Calculated properties

orthorhombic Co2Ge (Pnma, no. 62)
functional: MACE-MPA-0 (machine-learned potential)
volume: 11.6 Å³ per atom

tetragonal ScZr2TiBi2 (I4mm, no. 107)
functional: r2SCAN
volume: 23.8 Å³ per atom

(TixCr1−x)2GeC (x = 0.75) (P6_3/mmc, no. 194), random substitutional alloy
functional: r2SCAN
volume: 12.9 Å³ per atom

VNiSi2 (Immm)
functional: r2SCAN
volume: 12.1 Å³ per atom

trigonal Sr3Zn2In2Ge4 (P-3m1, no. 164)
functional: r2SCAN
volume: 25.4 Å³ per atom

trigonal ReIrAl3 (P3m1, no. 156)
functional: r2SCAN
volume: 15.9 Å³ per atom

orthorhombic CaYCuSe3 (Cmcm, no. 63)
functional: r2SCAN
volume: 23.3 Å³ per atom

tetragonal KNaHgTe2 (I-4m2, no. 119)
functional: r2SCAN
volume: 33.6 Å³ per atom